Computed values

Q: What does PET-MAD-S 1.6+D3(BJ) (machine-learned potential) give for monoclinic TiZrF4 (space group Pm)?
A: The conventional cell volume is 76.94 Å³ and the number of formula units Z is 1.

Task: estimate the LDA result for tetragonal TiCrCN (space group P4/mmm) (remark: not the ground state).
Answer: conventional cell volume 35.15 Å³ and number of formula units Z 1

Task: estimate the PET-OMat-S (machine-learned potential) result for WRu3N4 (space group Cmm2).
Answer: conventional cell volume 186.0 Å³, number of formula units Z 2 and volume per atom 11.63 Å³

Q: What does PBEsol give for monoclinic Al2In3Sb5 (space group Cm)?
A: The conventional cell volume is 648.4 Å³ and the number of formula units Z is 2.

Q: What does PET-OMat-S (machine-learned potential) give for monoclinic Pb5SnSeTe3S2 (space group Pm)?
A: The conventional cell volume (Z = 1) is 395.7 Å³.

Q: What does PBEsol give for Ag3Rh (space group P63/mmc)?
A: The conventional cell volume is 126.9 Å³ and the number of formula units Z is 2.

Q: What does PET-MAD-S 1.6 (machine-learned potential) give for tetragonal CaLi2SiSe4 (space group I-4)?
A: The conventional cell volume (Z = 2) is 415.6 Å³.

Q: What does r²SCAN give for trigonal Pb2BaTe3 (space group P-3m1)?
A: The conventional cell volume is 227.2 Å³ and the number of formula units Z is 1.